Al2Mg (No. 69)
functional: GGA-PBE
volume of the unit cell (12 atoms): 219.7 Å³

CCaO3 (No. 62)
functional: r²SCAN
volume of the unit cell: 248.2 Å³
number of atoms in the cell: 20

CuP4Pd3Sr2 (No. 115)
functional: PET-OMat-S (machine-learned potential)
volume of the unit cell (Z = 1): 181.7 Å³

Ir3ScSn2 (No. 187)
functional: r²SCAN
volume of the unit cell: 118.9 Å³
number of formula units Z: 1
volume per atom: 19.82 Å³

Cd2MgO8Zn5 (No. 6)
functional: AM05
volume of the unit cell: 204.9 Å³
number of formula units Z: 1

In2SeTe (No. 8)
functional: MACE-MPA-0+D3(BJ) (machine-learned potential)
volume of the unit cell: 783.6 Å³
number of formula units Z: 6

sinoite (N2OSi2)
functional: GGA-PBEsol
volume of the unit cell: 236.8 Å³
number of formula units Z: 4

SrCaPd2Ga4Si2 (C2)
functional: HSE06
volume of the unit cell: 378.1 Å³
number of formula units Z: 2

CrRh6Ru2 (No. 12)
functional: MACE-MPA-0 (machine-learned potential)
volume of the unit cell: 249.5 Å³
number of atoms in the cell: 18

In2Al3As4Sb (Imm2)
functional: GGA-PBEsol
volume of the unit cell: 523.2 Å³
number of atoms in the cell: 20
volume per atom: 26.16 Å³

kawazulite (Bi2SeTe2)
functional: r²SCAN+rVV10
volume of the unit cell (hexagonal axes, Z = 3): 495.9 Å³
volume per atom: 33.06 Å³

GeO3Zn (No. 167)
functional: r²SCAN
volume of the unit cell (hexagonal axes): 332.7 Å³
number of formula units Z: 6
volume per atom: 11.09 Å³

KLaO6ReTi (No. 131)
functional: r²SCAN
volume of the unit cell (20 atoms): 244.8 Å³

BiCl6KMn (No. 149)
functional: PET-OMat-S (machine-learned potential)
volume of the unit cell (9 atoms): 286.2 Å³

FePtNi2 (Pmmm)
functional: EAM (force field)
volume of the unit cell (Z = 1): 46.14 Å³

Ca2PtZn3Ga4 (P-4m2)
functional: r²SCAN
volume of the unit cell (10 atoms): 187.4 Å³
volume per atom: 18.74 Å³